| crystal | space group | system | method | remark | result | expt. |
|---|---|---|---|---|---|---|
| orthorhombic FeOF | Pnma | - | r2SCAN+U | - | shortest Fe–O bond length 1.87 Å; shortest Fe–F bond length 2.10 Å | - |
| tetragonal Tl9GdTe6 | I4/m | - | r2SCAN+rVV10 | - | density of states effective mass for electrons 0.35 m₀; conduction band effective density of states Nc at room temperature 5.3e+18 cm⁻³; energy separation to the next conduction band of the same spin 0.46 eV; absolute energy difference between the majority- and minority-spin conduction band edges 0.00 eV; effective hole mass 0.37 m₀; hole density-of-states effective mass 0.30 m₀ | - |
| zinc-blende InP | F-43m | +0.8% uniaxial strain along [110] | r2SCAN | - | volumetric mass density 4.682 g/cm³; average nearest-neighbor distance 2.558 Å; d_min(In–first shell) 2.558 Å; distance from indium to the furthest atom in its first coordination sphere 2.563 Å; mean ε_trans -0.221 % | unstrained InP (F-43m): density 4.79 g/cm³ (300 K) |
| triclinic KH2PO4 | P-1 | electrons as charge carriers | HSE06 + spin-orbit coupling | - | thermoelectric power (TEP) at 900 K with doping of 1e+18 per cubic centimetre -552 μV K⁻¹; thermoelectric power (TEP) at 900 K with doping of 1e+19 per cubic centimetre -355 μV K⁻¹; thermoelectric power (TEP) at 900 K with doping of 1e+20 per cubic centimetre -170 μV K⁻¹ | - |
| tetragonal Sr4MgZn3 | P4/mmm | - | r2SCAN | - | electronic density of states near the Fermi level (within about 0.4 eV) 0.736 states/eV per atom | - |
| monoclinic C4H7N3O3 | P2_1/c | - | HSE06 | - | theoretical minimum vertical gap between the valence and conduction bands 5.31 eV; theoretical fundamental gap including spin–orbit effects 5.30 eV | - |
| tetragonal La2Ga2Sn | P4/mbm | - | r2SCAN | - | dNN(Ga–Ga) 2.56 Å; shortest Ga–Sn bond length 2.98 Å; shortest La–Ga bond length 3.20 Å | - |
| Al5PAs4 | R3m | - | r2SCAN | without LO-TO splitting | ω_max(Γ) 445 cm-1 | - |